Simulation summary

When ordered WTiS3.5Se0.5 (P3m1) (+1.5% isotropic strain within the (0001) plane) is calculated with r²SCAN+SOC, the density of states within about 0.4 eV of the Fermi level is 0.280 states/eV per atom. When Sb-site Bi (Bi_{Sb}) in ordered In0.5Al0.5P0.5Sb0.5 (P3m1) (doped with 11.1% bismuth) is calculated with LDA, the density of states within about 0.4 eV of the Fermi level is 0.141 states/eV per atom. When a neutral As vacancy (V_{As}) in AsCaFRh (P4/nmm) (32 atoms per supercell) is calculated with r2SCAN, the density of states within about 0.4 eV of the Fermi level is 0.299 states/eV per atom. When C3Mo4 (R-3m) is calculated with LDA, the density of states within about 0.4 eV of the Fermi level is 0.562 states/eV per atom. When Al4Hf4Ir4Mn2NiPt (I-42m) is calculated with HSE06, the density of states within about 0.4 eV of the Fermi level is 0.208 states/eV per atom and the energy of mixing from Hf2MnIr2NiAl2 and Hf2MnIr2PtAl2 in the P-4m2 structure is -2.723 meV/atom. When neutral H at an interstitial site (H_{i}) in S2TlYb (R-3m) (28 atoms per supercell) is calculated with HSE06, the density of states within about 0.4 eV of the Fermi level is 0.262 states/eV per atom. When neutral antisite Ni on the Al sublattice (Ni_{Al}) in AlHf4Ni (P4/mcc) (24 atoms per supercell) is calculated with r²SCAN+rVV10, the density of states within about 0.4 eV of the Fermi level is 1.174 states/eV per atom. We ran r2SCAN on Li substituting for Pt in PtTe (P63/mmc) (1 in 16) and found that its density of states within about 0.4 eV of the Fermi level is 0.508 states/eV per atom. When Ni-site Sb (Sb_{Ni}) (site 1 of 2) in CaNi4O8 (R-3m) (doped with 25% antimony) is calculated with MN15-L, the density of states within about 0.4 eV of the Fermi level is 0.092 states/eV per atom, the spin polarisation near the Fermi level is 95.08 %, the net spin moment of the cell is 3 μB and the largest spin moment on one atom is 0.870 μB. We ran HSE06 on a neutral Pd vacancy (site 3 of 3) in LaPd6Cu6 (C2/m) (26-atom cell) and found that its density of states within about 0.4 eV of the Fermi level is 0.245 states/eV per atom. We ran LDA on Ag5Pt3 (R-3m) and found that its density of states within about 0.4 eV of the Fermi level is 0.445 states/eV per atom. When NbSeTa (P4mm) (ordered P4mm structure with 54% unlike-atom pairs) is calculated with mTASK, the density of states within about 0.4 eV of the Fermi level is 0.477 states/eV per atom. When a neutral Si vacancy (V_{Si}) (next to 2 C) in C3GeSi4 (Amm2) (32 atoms per supercell) is calculated with vdW-DF-cx, the density of states within about 0.4 eV of the Fermi level is 0.137 states/eV per atom. When C8H6N2O2Te4 (P-1) (+1% isotropic strain within the (010) plane) is calculated with v2-sregTM, the density of states within about 0.4 eV of the Fermi level is 0.092 states/eV per atom. When Ga3Pt5 (Pbam) ([001] axis strained by -3%, remaining dimensions unchanged) is calculated with PBEsol, the density of states within about 0.4 eV of the Fermi level is 0.282 states/eV per atom, the energy relative to the unstrained cell is 13.03 meV/atom and the uniaxial stress, positive in tension is -9.759 GPa. We ran HSE06 on Au substituting for Pt (12-fold site) in CoPt2 (P-62m) (1 in 18) and found that its density of states within about 0.4 eV of the Fermi level is 0.319 states/eV per atom, its spin polarisation near the Fermi level is -20.37 %, its net spin moment of the cell is 25.6 μB and its largest spin moment on one atom is 2.539 μB.